r2SCAN predicts that Hf2Si (Pnma, no. 62) has a unscreened plasma energy of free electrons of 3.25 eV, a least unscreened plasma energy over polarisations of 3.05 eV, a lowest plasmon of 17.67 eV, a sunlight absorbed by an opaque piece of 43 %, a daylight through a 10 nm film of 19 % and a width of hyperbolic range of 0.00 eV. r2SCAN gives AlPdLi2 (F-43m, no. 216) a unscreened plasma energy of free electrons of 7.63 eV, a lowest plasmon of 7.42 eV, a plasmonic quality −ε1/ε2 at 633 nm of 3.4, a sunlight absorbed by an opaque piece of 16 %, a daylight through a 10 nm film of 52 % and a mean interband ε2 from 800 to 2500 nm of 22. r2SCAN predicts that Er2Ru3Ge5 (Ibam) has a unscreened plasma energy of free electrons of 1.59 eV, a least unscreened plasma energy over polarisations of 0.84 eV, a lowest plasmon of 18.65 eV, a sunlight absorbed by an opaque piece of 53 %, a daylight through a 10 nm film of 26 % and a width of hyperbolic range of 0.00 eV. r2SCAN predicts that CuRh4Nb5 (P4/mmm, no. 123) has a unscreened plasma energy of free electrons of 6.05 eV, a least unscreened plasma energy over polarisations of 4.89 eV, a lowest plasmon of 10.26 eV, a plasmonic quality −ε1/ε2 at 633 nm of 0.03, a sunlight absorbed by an opaque piece of 33 % and a daylight through a 10 nm film of 14 %. r2SCAN predicts that Ga7PdLa2 (P-4m2, no. 115) has a unscreened plasma energy of free electrons of 3.47 eV, a least unscreened plasma energy over polarisations of 2.47 eV, a lowest plasmon of 13.44 eV, a plasmonic quality −ε1/ε2 at 633 nm of 0.24, a sunlight absorbed by an opaque piece of 37 % and a daylight through a 10 nm film of 17 %. r2SCAN predicts that GaNiMnTi (F-43m, no. 216) has a unscreened plasma energy of free electrons of 2.14 eV, a lowest plasmon of 15.81 eV, a sunlight absorbed by an opaque piece of 44 %, a daylight through a 10 nm film of 22 % and a mean interband ε2 from 800 to 2500 nm of 37. r2SCAN gives AuPd6Ge (P4/mmm, no. 123) a unscreened plasma energy of free electrons of 4.66 eV, a least unscreened plasma energy over polarisations of 4.51 eV, a plasmonic quality −ε1/ε2 at 633 nm of 0.36, a sunlight absorbed by an opaque piece of 34 %, a daylight through a 10 nm film of 25 % and a width of hyperbolic range of 0.00 eV. r2SCAN predicts that ZrY2La (R3m, no. 160) has a unscreened plasma energy of free electrons of 2.75 eV, a least unscreened plasma energy over polarisations of 1.73 eV, a lowest plasmon of 12.00 eV, a plasmonic quality −ε1/ε2 at 633 nm of 0.28, a sunlight absorbed by an opaque piece of 37 % and a daylight through a 10 nm film of 22 %. r2SCAN gives Al2InNi9 (P4/mmm, no. 123) a unscreened plasma energy of free electrons of 4.10 eV, a least unscreened plasma energy over polarisations of 3.80 eV, a lowest plasmon of 18.11 eV, a plasmonic quality −ε1/ε2 at 633 nm of 0.54, a sunlight absorbed by an opaque piece of 34 % and a daylight through a 10 nm film of 22 %. r2SCAN gives Pt2WGe3 (Pmc21, no. 26) a unscreened plasma energy of free electrons of 3.57 eV, a least unscreened plasma energy over polarisations of 2.44 eV, a lowest plasmon of 19.94 eV, a sunlight absorbed by an opaque piece of 51 %, a daylight through a 10 nm film of 22 % and a width of hyperbolic range of 0.00 eV. r2SCAN gives In3Ni2Y2 (C2/m, no. 12) a unscreened plasma energy of free electrons of 3.78 eV, a least unscreened plasma energy over polarisations of 3.55 eV, a lowest plasmon of 12.89 eV, a plasmonic quality −ε1/ε2 at 633 nm of 0.07, a sunlight absorbed by an opaque piece of 42 % and a daylight through a 10 nm film of 27 %. r2SCAN+rVV10 predicts that Bi5Ga2In5 (C2/m, no. 12) has a unscreened plasma energy of free electrons of 5.25 eV, a least unscreened plasma energy over polarisations of 3.46 eV, a lowest plasmon of 12.32 eV, a plasmonic quality −ε1/ε2 at 633 nm of 0.93, a sunlight absorbed by an opaque piece of 23 % and a daylight through a 10 nm film of 17 %. r2SCAN predicts that Pd6La2B (R-3m, no. 166) has a unscreened plasma energy of free electrons of 3.02 eV, a least unscreened plasma energy over polarisations of 2.73 eV, a lowest plasmon of 11.29 eV, a sunlight absorbed by an opaque piece of 49 %, a daylight through a 10 nm film of 28 % and a width of hyperbolic range of 0.00 eV. r2SCAN gives Au4ZnIn2Sn3 (P3m1) a unscreened plasma energy of free electrons of 6.06 eV, a least unscreened plasma energy over polarisations of 3.85 eV, a lowest plasmon of 11.57 eV, a plasmonic quality −ε1/ε2 at 633 nm of 0.76, a sunlight absorbed by an opaque piece of 24 % and a daylight through a 10 nm film of 16 %. r2SCAN predicts that Zn10YSr (Pmmm, no. 47) has a unscreened plasma energy of free electrons of 5.17 eV, a least unscreened plasma energy over polarisations of 4.52 eV, a lowest plasmon of 11.71 eV, a plasmonic quality −ε1/ε2 at 633 nm of 0.06, a sunlight absorbed by an opaque piece of 37 % and a daylight through a 10 nm film of 18 %. r2SCAN gives AgPtMgSr (R3m, no. 160) a unscreened plasma energy of free electrons of 4.67 eV, a least unscreened plasma energy over polarisations of 3.63 eV, a lowest plasmon of 6.73 eV, a plasmonic quality −ε1/ε2 at 633 nm of 0.88, a sunlight absorbed by an opaque piece of 37 % and a daylight through a 10 nm film of 46 %. r2SCAN predicts that Mg3AgSn2 (P4/mmm) has a unscreened plasma energy of free electrons of 8.66 eV, a least unscreened plasma energy over polarisations of 7.57 eV, a lowest plasmon of 12.15 eV, a plasmonic quality −ε1/ε2 at 633 nm of 1.5, a sunlight absorbed by an opaque piece of 16 % and a daylight through a 10 nm film of 22 %. r2SCAN gives Sc2Ru5GaSi2 (P4/mbm) a unscreened plasma energy of free electrons of 3.49 eV, a least unscreened plasma energy over polarisations of 2.56 eV, a lowest plasmon of 20.40 eV, a sunlight absorbed by an opaque piece of 50 %, a daylight through a 10 nm film of 26 % and a width of hyperbolic range of 0.00 eV. r2SCAN gives Zn4Au2Sr3 (C2/m, no. 12) a unscreened plasma energy of free electrons of 5.00 eV, a least unscreened plasma energy over polarisations of 4.17 eV, a lowest plasmon of 9.01 eV, a plasmonic quality −ε1/ε2 at 633 nm of 1.1, a sunlight absorbed by an opaque piece of 29 % and a daylight through a 10 nm film of 42 %. r2SCAN predicts that Co2DySi2 (I4/mmm, no. 139) has a unscreened plasma energy of free electrons of 4.09 eV, a least unscreened plasma energy over polarisations of 3.46 eV, a lowest plasmon of 17.42 eV, a plasmonic quality −ε1/ε2 at 633 nm of 0.19, a sunlight absorbed by an opaque piece of 45 % and a daylight through a 10 nm film of 39 %. r2SCAN gives Pt3Ga2Bi (Cmcm) a unscreened plasma energy of free electrons of 5.15 eV, a least unscreened plasma energy over polarisations of 4.65 eV, a lowest plasmon of 15.98 eV, a plasmonic quality −ε1/ε2 at 633 nm of 0.52, a sunlight absorbed by an opaque piece of 33 % and a daylight through a 10 nm film of 29 %. r2SCAN predicts that Zn2Pd3Mg2 (Cmmm, no. 65) has a unscreened plasma energy of free electrons of 6.55 eV, a least unscreened plasma energy over polarisations of 5.90 eV, a plasmonic quality −ε1/ε2 at 633 nm of 1.1, a sunlight absorbed by an opaque piece of 27 %, a daylight through a 10 nm film of 38 % and a width of hyperbolic range of 0.00 eV. r2SCAN predicts that Mo4HfSc (F-43m, no. 216) has a unscreened plasma energy of free electrons of 5.07 eV, a lowest plasmon of 10.72 eV, a plasmonic quality −ε1/ε2 at 633 nm of 0.07, a sunlight absorbed by an opaque piece of 34 %, a daylight through a 10 nm film of 11 % and a mean interband ε2 from 800 to 2500 nm of 48. r2SCAN gives Pd5VP (P4/mmm, no. 123) a unscreened plasma energy of free electrons of 3.29 eV, a least unscreened plasma energy over polarisations of 3.19 eV, a sunlight absorbed by an opaque piece of 42 %, a daylight through a 10 nm film of 15 %, a width of hyperbolic range of 0.00 eV and a mean interband ε2 from 800 to 2500 nm of 30. r2SCAN gives AuIr2Y5 (I4/mcm, no. 140) a unscreened plasma energy of free electrons of 2.21 eV, a least unscreened plasma energy over polarisations of 1.83 eV, a lowest plasmon of 12.50 eV, a plasmonic quality −ε1/ε2 at 633 nm of 0.17, a sunlight absorbed by an opaque piece of 41 % and a daylight through a 10 nm film of 26 %. r2SCAN predicts that Hf4NiPt (I422) has a unscreened plasma energy of free electrons of 2.21 eV, a least unscreened plasma energy over polarisations of 1.91 eV, a lowest plasmon of 16.11 eV, a plasmonic quality −ε1/ε2 at 633 nm of 0.28, a sunlight absorbed by an opaque piece of 36 % and a daylight through a 10 nm film of 23 %. r2SCAN predicts that Y4IrCu3 (Pmm2) has a unscreened plasma energy of free electrons of 3.47 eV, a least unscreened plasma energy over polarisations of 2.15 eV, a lowest plasmon of 12.50 eV, a plasmonic quality −ε1/ε2 at 633 nm of 0.39, a sunlight absorbed by an opaque piece of 39 % and a daylight through a 10 nm film of 32 %. r2SCAN predicts that Au5Ge2Sb2 (C2/m, no. 12) has a unscreened plasma energy of free electrons of 4.84 eV, a least unscreened plasma energy over polarisations of 3.61 eV, a lowest plasmon of 12.05 eV, a plasmonic quality −ε1/ε2 at 633 nm of 0.60, a sunlight absorbed by an opaque piece of 32 % and a daylight through a 10 nm film of 23 %. r2SCAN predicts that AlTiAu2 (P4/mmm, no. 123) has a unscreened plasma energy of free electrons of 5.85 eV, a least unscreened plasma energy over polarisations of 4.90 eV, a lowest plasmon of 12.68 eV, a sunlight absorbed by an opaque piece of 41 %, a daylight through a 10 nm film of 21 % and a width of hyperbolic range of 0.00 eV. r2SCAN gives Al2Ca2SrGe2 (Immm, no. 71) a unscreened plasma energy of free electrons of 2.57 eV, a least unscreened plasma energy over polarisations of 0.91 eV, a lowest plasmon of 0.76 eV, an interband onset of 0.87 eV, a width of clear window above plasmon of 0.11 eV and a sunlight absorbed by an opaque piece of 59 %. r2SCAN predicts that Sn3IrRh2Sc3 (P-62m, no. 189) has a unscreened plasma energy of free electrons of 3.32 eV, a least unscreened plasma energy over polarisations of 3.06 eV, a lowest plasmon of 10.87 eV, a sunlight absorbed by an opaque piece of 50 %, a daylight through a 10 nm film of 20 % and a width of hyperbolic range of 0.10 eV. r2SCAN+rVV10 gives PtSrBa (C2/m, no. 12) a unscreened plasma energy of free electrons of 2.47 eV, a lowest plasmon of 6.25 eV, a plasmonic quality −ε1/ε2 at 633 nm of 0.51, a sunlight absorbed by an opaque piece of 54 %, a daylight through a 10 nm film of 60 % and a width of hyperbolic range of 0.00 eV.